formula & symmetry & method & result \\
\hline
ScAu2NiB & P4/mmm & DFT (r2SCAN) & cell volume V 75.42 Å³; number of atoms in the cell 5 \\
YScInN3 & P3m1 & PET-OMAD-S (machine-learned potential) & cell volume V 75.81 Å³; number of formula units Z 1 \\
monoclinic TaSi$_{4}$C$_{5}$ & Cm, no. 8 & DFT (PBE) & cell volume V 226.2 Å³; number of atoms in the cell 20 \\
monoclinic Cs$_{2}$Au$_{2}$HgBi$_{2}$ & C2/m, no. 12 & DFT (r2SCAN) & cell volume V (14 atoms) 650.0 Å³; volume per atom 46.43 Å³ \\
TaNbC2 & P4/mmm & PET-MAD-S 1.6 (machine-learned potential) & cell volume V (4 atoms) 44.82 Å³ \\
tetragonal TiV$_{5}$Cr$_{2}$ & I4/mmm, no. 139 & PET-OMat-S (machine-learned potential) & cell volume V (16 atoms) 212.2 Å³; volume per atom 13.26 Å³ \\
tetragonal CuGa$_{3}$P$_{2}$Te$_{2}$ & P$\bar{4}$m2, no. 115 & hybrid DFT (HSE06) & cell volume V (Z = 1) 190.0 Å³; volume per atom 23.75 Å³ \\
tetragonal VGeO$_{4}$ & I$\bar{4}$, no. 82 & PET-OMat-S (machine-learned potential) & cell volume V (12 atoms) 230.0 Å³; volume per atom 19.16 Å³ \\
perovskite CaRuO$_{3}$ & - & DFT (r2SCAN) & cell volume V (20 atoms) 226.6 Å³ \\
orthorhombic Ti$_{2}$Fe$_{2}$Zn & Immm, no. 71 & DFT (r2SCAN) & cell volume V (Z = 2) 142.9 Å³ \\
orthorhombic Sr$_{2}$Au$_{2}$AsPO$_{8}$ & Amm2, no. 38 & MACE-MPA-0 (machine-learned potential) & cell volume V 428.0 Å³; number of formula units Z 2 \\
rhombohedral Al$_{2}$GeTe$_{4}$ & R$\bar{3}$m, no. 166 & HSE06+D3 & cell volume V (hexagonal axes) 620.3 Å³; number of formula units Z 3 \\
MgCu2-type ScFe$_{2}$ & - & DFT (PBE) & cell volume V (Z = 8) 336.2 Å³ \\
cubic CsNa$_{3}$Hg$_{4}$F$_{12}$ & Im$\bar{3}$, no. 204 & DFT (r2SCAN) & cell volume V 644.8 Å³; number of formula units Z 2; volume per atom 16.12 Å³ \\
PrThCo4 & R3m & DFT (r2SCAN) & cell volume V (hexagonal axes) 296.5 Å³; number of formula units Z 3 \\
tetragonal RuRh$_{2}$Pt & P4/mmm, no. 123 & SCAN & cell volume V (4 atoms) 55.14 Å³; volume per atom 13.79 Å³ \\
La3Ta2O2N5 & I4/mmm & DFT (r2SCAN) & cell volume V (Z = 2) 342.0 Å³ \\
Mg2Hg2TeSe3 & Fmm2 & DFT (PBEsol) & cell volume V 928.3 Å³; number of formula units Z 4 \\
monoclinic Ba$_{2}$Pd$_{2}$Ag & C2/m, no. 12 & hybrid DFT (HSE06) & cell volume V 273.8 Å³; number of atoms in the cell 10; volume per atom 27.38 Å³ \\
V6C3O & R3 & GFN1-xTB (tight binding) & cell volume V (hexagonal axes, 30 atoms) 304.5 Å³; volume per atom 10.15 Å³ \\
orthorhombic Hf$_{2}$ZrTiO$_{8}$ & Pmm2, no. 25 & SevenNet-0 (machine-learned potential) & cell volume V 133.0 Å³; number of formula units Z 1; volume per atom 11.09 Å³ \\
hexagonal Nb$_{4}$GaSiN$_{2}$ & P$\bar{6}$m2, no. 187 & DFT (PBEsol) & cell volume V (Z = 1) 109.5 Å³ \\
trigonal SrLaAu$_{2}$P$_{2}$ & P$\bar{3}$m1, no. 164 & vdW-DF-cx & cell volume V (Z = 1) 135.5 Å³ \\
orthorhombic CaCu$_{5}$Ga$_{7}$ & Imm2, no. 44 & DFT (r2SCAN) & cell volume V 385.6 Å³; number of formula units Z 2; volume per atom 14.83 Å³ \\